DFT results

Zr4NiC3 (space group P63/mmc) by r²SCAN => Im ε_inter at ħω = 0.5 eV 38, Im ε_inter at ħω = 0.75 eV 35, Im ε_inter at ħω = 1 eV 25, Im ε_inter at ħω = 1.25 eV 29, Im ε_inter at ħω = 1.5 eV 33, Im ε_inter at ħω = 2 eV 23
HgCd3S4 (space group R3m) by r²SCAN (remark: without LO-TO splitting) => maximum zone-center phonon frequency (no LO-TO splitting) 294 cm⁻¹
V4O5(AsO4)2 (space group P1) by r²SCAN => n-type DOS effective mass 6.9 mₑ, effective density of states in the conduction band at 300 K 4.6e+20 per cm³, gap to the next-higher conduction band in the same spin channel 0.24 eV, effective hole mass 33 mₑ, hole density-of-states effective mass 13 mₑ, Nv at 300 K 1.1e+21 per cm³
Sb2OSe2 (space group Cmc21) by r²SCAN => cell volume per atom 24 Å³ per atom
Na2O2 (space group P-62m) by r²SCAN => hole effective mass in the ab plane 5.2 mₑ, hole effective mass along the c axis 2.2 mₑ
Yb8Si11 (space group Imm2) by r²SCAN => bare plasma frequency ωpl 1.77 eV, root mean square (RMS) electron velocity on the Fermi surface 1.82 ×10⁵ m/s, product of resistivity and mean free path 32.1 ×10⁻¹⁶ Ω m², smallest principal plasma frequency 1.05 eV, maximum plasma frequency 2.14 eV, best-axis ρλ 23.4 ×10⁻¹⁶ Ω m²
RbBaScSi3O9 (space group P21/c), point defect Rb_Ba, under the most favorable growth conditions for the defect by r2SCAN with HSE06 band edges (remark: further charges may be stable) => defect formation energy E^f for a mid-gap Fermi level -0.94 eV
ScTaN2(20-21) surface (space group P63/mmc) by r²SCAN => surface energy σ 2.5 J m-2
MgSO4·5H2O (space group P-1) by r2SCAN+rVV10 => n-type DOS effective mass 0.52 mₑ, effective density of states in the conduction band at 300 K 9.4e+18 per cm³, gap to the next-higher conduction band 1.52 eV, effective hole mass 9.4 mₑ, hole density-of-states effective mass 8.5 mₑ, Nv at 300 K 6.2e+20 per cm³
Co5(TeO3)4Br2 (space group C2/c) by r2SCAN+U+rVV10 => largest local spin moment inside an integration sphere 2.58 μB, energy of the lowest competing magnetic order relative to the lowest altermagnetic order -1.8 meV per magnetic atom
BaSr6Mg6 (space group Immm) by r²SCAN => calculated electronic band gap 0.0 eV
GaAlNP (space group Pmc21) by MS0 => formation energy from the elements -0.7 eV per atom
K2Ga2O(PO4)2 (space group P-1) by HSE => calculated electronic band gap 5.9 eV
SmMn6Ge6 (space group P6/mmm) by r²SCAN => bare plasma frequency ωpl 2.01 eV, root mean square (RMS) electron velocity on the Fermi surface 2.99 ×10⁵ m/s, product of resistivity and mean free path 38.1 ×10⁻¹⁶ Ω m², smallest principal plasma frequency 1.27 eV, maximum plasma frequency 2.30 eV, best-axis ρλ 29.9 ×10⁻¹⁶ Ω m²
Cr6AlP (space group Pm-3) by HSE => calculated electronic band gap 0.0 eV
matlockite-type BiOCl, point defect F_O, under the most favorable growth conditions for the defect by r2SCAN+rVV10 with HSE06 band edges => defect formation energy E^f for a mid-gap Fermi level -0.74 eV